Q: What does r2SCAN+rVV10 give for MgRb4As2 [R-3m, no. 166]?
A: The E_above_hull is 78 meV/atom, the energy of cohesion is 2.13 eV per atom and the crystal density is 2.87 g/cc.